First-principles data

* In2Sn [C2/m], (110) surface, 8.4 Å film: SevenNet-0 (machine-learned potential) surface energy per unit area 0.24 J m⁻²
* In2SnGeGa2Se6 [Amm2]: DFT-LDA electronic density of states near the Fermi level (within about 0.4 eV) 0.379 states/eV per atom
* Ca2PF [Pmmn]: r2SCAN meta-GGA elastic tensor component C11 127 GPa, elastic tensor component C12 27.4 GPa, elastic tensor component C13 26.8 GPa, elastic tensor component C22 113 GPa, elastic tensor component C23 50.5 GPa, elastic tensor component C33 89.9 GPa
* Tl2CrCl5 [P4/mmm]: r²SCAN+U+rVV10 centre of gravity of the occupied Cl 3p states with respect to the top of the valence band -1.91 eV
* Sc2MnSnC [P4/mmm]: r2SCAN meta-GGA volume per atom 17.1 Å^3/atom
* Sc3Si2 [P4/mbm]: r2SCAN meta-GGA volume per atom 19.4 Å^3/atom
* NaInS2 [R-3m]: HSE06 hybrid DFT theoretical lowest direct bandgap 3.03 eV, theoretical band gap with SOC 2.80 eV [measured: band gap 2.3 eV]
* Mn2NiRh9 [P4/mmm]: r2SCAN meta-GGA average Mn Bader charge 0.92 e, average Ni Bader charge 0.29 e, average Rh Bader charge -0.24 e